Calculated properties

Within r²SCAN, Np1 O12 Sm6 [R3̄] is found to have a calculated density of 7.74 g/cm³ and an energy above the lowest-energy combination of other phases of -94 meV/atom.

Within r2SCAN+rVV10, InTe (100) [Fm3̄m] on ScTaO₄ (010) [P2/c] (remark: this method failed a lab check: work of separation) is found to have an interfacial work of separation of 0.41 J/m2.

Within r2SCAN+U+rVV10, FeSb2F12 [P-1] is found to have an unsigned on-site spin magnetic moment (Fe, w/ SOC) of 3.49 μ_B.

N4 Sc1 Ti3 [Pm3̄m] was studied in r²SCAN, where its volume equals 9.9 Å^3/atom.

Within r2SCAN+rVV10, Cs1 Hf2 N8 Y3 Zr2 [R3̄m] is found to have an incompressibility of 175 GPa.

Within r2SCAN+rVV10 with HSE06 band edges, Mgᵢ in Ca5 Mg1 Te6 [C2/m] (in the growth that favours it most) (remark: further charges may be stable) is found to have a defect formation energy at the valence band maximum (q = +2) of -1.14 eV, a defect formation energy at the valence band maximum (q = +1) of 0.23 eV and a defect formation energy at the valence band maximum (q = 0) of 2.53 eV.

Al4 Cu1 Ni2 Pt1 [P4mm] was studied in PBEsol, where its DOS within ~0.2 eV of E_F equals 0.327 states/eV per atom.

Within r2SCAN with HSE06 band edges, Li(Mg) in Mg6 S5 Se1 [C2/m] (site 4i at 0.26 0 0.75) (remark: further charges may be stable) is found to have a charge-state transition level (0/-) referenced to the VBM of 0.52 eV and a charge-state transition level (0/-) under the CBM of 3.02 eV.

Ge1 O4 V1 [I4₁md] was studied in HSE06+BSE, where its binding energy E_b of the lowest-energy direct exciton equals 1.733 eV and its E_opt (first bright exciton) equals 2.403 eV.

Within r²SCAN, Bi1 Cd1 Cl1 S2 [Pnma] is found to have an E_above_hull of 0.0 meV/atom, an E_coh of 2.92 eV atom⁻¹, a calculated density of 5.78 g/cm³ and a formation enthalpy with spin-orbit coupling of -0.747 eV atom⁻¹.

Within r²SCAN, Co2 Hf1 Mg1 [P4/mmm] is found to have a total DOS at the Fermi energy calculated with SOC of 0.26 per eV per atom and a cohesive energy with SOC of 4.36 eV atom⁻¹.

Within r2SCAN with HSE06 band edges, Be on B's site in Ca3BN3 [P4/mmm] (in the growth that favours it most) is found to have a ΔH_f (E_F = E_VBM + E_g/2) of -0.12 eV.

Hᵢ in P14 Sn1 Zn1 [Pnma] (in the growth that favours it most) was studied in r2SCAN with HSE06 band edges, where its ΔH_f (E_F = E_VBM + E_g/2) equals 1.17 eV.

AgMg (110)/ZrO₂ (210) (polar orthorhombic hafnia type) was studied in r2SCAN+rVV10, where its metal–substrate distance equals 1.65 Å.

Within r²SCAN, Au1 Hf2 [I4/mmm] is found to have an energy below which phonons contribute half of the electrical resistivity at 77 K of 7.1 meV.

Within PBEsol, ZrTiFeAl3 [R3m] is found to have a volume of 15.5 Å^3/atom.

Within r2SCAN with HSE06 band edges, O(Se) in B4 Ba2 Se13 [P2₁/c] (site 4e at 0.09 0.12 0.49, in the growth that favours it most) (remark: further charges may be stable) is found to have a defect formation energy at the valence band maximum (q = 0) of 0.98 eV.

Within r²SCAN, Be1 Sb2 Ti6 [P6̄2m] is found to have an Im ε_inter at ħω = 3 eV of 14 and an Im ε_inter at ħω = 5 eV of 7.9.

Within r2SCAN+rVV10, Ag1 At2 Hg1 [P1̄] is found to have an E_above_hull of 4 meV/atom, a calculated density of 8.47 g/cm³ and a formation enthalpy with spin-orbit coupling of -0.105 eV atom⁻¹.

Within r²SCAN, the (001) surface of SmVO4 [I41/a] (remark: 4f levels left out) is found to have a surface ionization energy of 7.35 eV.

Within r²SCAN, Cu1 Sn2 Zr1 [P4/nmm] is found to have a max. phonon frequency of 215 cm^-1, an average phonon frequency of 132 cm^-1, a T_D derived from the average phonon frequency of 253 K, a largest frequency gap in the phonon band structure of 0 cm^-1, a ZPVE of 24.5 meV/atom and a specific heat c_v at 298 K of 0.245 J/(g K).

Within r2SCAN + SOC, holes in C6H4N10S2Zn [C2/c] (remark: The undoped crystal's own electrons and holes change the coefficient by 10 μV/K or more up to 10¹⁸ per cm³ at 900 K, and the second set's often at heavier doping and lower temperature too. Those values hang on the gap, and on giving electrons and holes the same relaxation time. r2SCAN usually makes a gap too narrow. HSE06 gives these bands a gap of 2.39 eV; The holes are so heavy that they may hop rather than move in bands, which the calculation assumes) is found to have a Seebeck coefficient S at T = 900 K and doping concentration 1e+18 cm⁻³ of 775 μV K⁻¹, a Seebeck coefficient S at T = 900 K and doping concentration 1e+19 cm⁻³ of 612 μV K⁻¹, a Seebeck coefficient S at T = 900 K and doping concentration 1e+20 cm⁻³ of 414 μV K⁻¹ and a Seebeck coefficient S at T = 900 K and doping concentration 1e+21 cm⁻³ of 214 μV K⁻¹.

selenium disulfide [P1] was studied in r2SCAN + SOC, where its ratio of electrical conductivity to relaxation time at 900 K without doping equals 0.00019 ×10¹⁸ per Ω m s.

Within r²SCAN, Cr3 Rb1 S5 [C2/m] is found to have a 11 component of the elastic stiffness tensor in Voigt notation of 75.5 GPa, a 12 component of the elastic stiffness tensor in Voigt notation of 24.2 GPa, a 13 component of the elastic stiffness tensor in Voigt notation of 42.6 GPa, a 22 component of the elastic stiffness tensor in Voigt notation of 144 GPa, a 23 component of the elastic stiffness tensor in Voigt notation of 40.3 GPa and a 33 component of the elastic stiffness tensor in Voigt notation of 115 GPa.